1. STeW (P-6m2): PBE+D3(BJ) cell volume V 123.2 Å³, number of formula units Z 2
2. Bi6O12Os (R-3): r²SCAN+D3(BJ) cell volume V (hexagonal axes) 849.3 Å³, number of formula units Z 3
3. TaSbO5 (Cmmm): r²SCAN+rVV10 cell volume V (28 atoms) 512.7 Å³
4. LuNi3 (R-3m): GGA-PBE cell volume V (hexagonal axes, 36 atoms) 505.4 Å³